| compound | space group | system | theory | result |
|---|---|---|---|---|
| rhombohedral K2LiZn3F12 | R-3m | - | HSE06 | computed gap of one spin 8.19 eV |
| orthorhombic Ca2ScGaS5 | Cmc21 | - | r2SCAN | strongest Raman line 331 cm-1; strongest Raman line percent of area 20; strongest Raman line efficiency 470 ×10⁻⁹ per cm per sr; total Raman efficiency 2300 ×10⁻⁹ per cm per sr; mean electronic permittivity 5.76 |
| cubic KHgTlTe | F-43m | - | r2SCAN+rVV10 shifted to the HSE06 gap | direct absorption at 589 nm 20 per μm; efficiency of an ideal solar cell 0.5 μm thick by direct absorption 29.7 % |
| orthorhombic barium tetraborate (BaB4O7) | Pnma | - | r2SCAN | electron Frohlich coupling 3.96; electron polaron binding 354 meV; electron polaron mass 5.2 m_e; hole Frohlich coupling 6.56; mean longitudinal polar phonon 85 meV |
| monoclinic BaCoSeSO8 | Cm | parallel spins | PBEsol | volume 14.2 Å³ per atom |
| rhombohedral K3Nd3PaS8 | R-3m | - | r2SCAN+rVV10 shifted to the HSE06 gap | refractive index at 589 nm (across c) 2.12; refractive index at 589 nm (along c) 2.03 |
| TeSe2 | P-3m1 | - | r2SCAN+rVV10 | states at Fermi level with spin-orbit coupling 0.009 per eV per atom |
| cubic Tl12GeO4(TeO3)4 | I-43m | - | r2SCAN with independent particles and HSE06's gap | spread of the onset of absorption between polarisations 0.00 eV; electronic permittivity by independent particles 4.88; limiting solar efficiency of a film 500 nm thick 8.5 %; absorption coefficient at 589 nm 0.00 per μm |
| orthorhombic CoVO4 | Cmcm | absolute temperature 600 K | r2SCAN+U | median free path (heat carriers) 36 nm; median speed (heat carriers) 3.8 km/s; median lifetime (heat carriers) 8.4 ps |
| hexagonal Ca5P3H (10-11) | P63/mcm | terminated by half a plane of Ca2H, with P beneath | r2SCAN | outer atoms move out from slab middle (H) -0.36 Å; outer atoms move out from slab middle (Ca) -0.51 Å |
| orthorhombic Co5Ru2Si | Pbam | - | r2SCAN | bulk modulus 212 GPa |
| orthorhombic Fe3Co3Ni2 | Immm | - | r2SCAN | log moment slope with log volume 0.41; hydrostatic bulk modulus 201 GPa |